Calculated properties

## orthorhombic MoWTe₂S₂ in Pmc2₁, orthorhombic
r²SCAN+rVV10, from the elastic constants results
longitudinal elastic wave velocity of the polycrystalline aggregate: 3.65 km/s
polycrystalline transverse sound velocity: 2.23 km/s
θ_D from the elastic constants C_ij: 244 K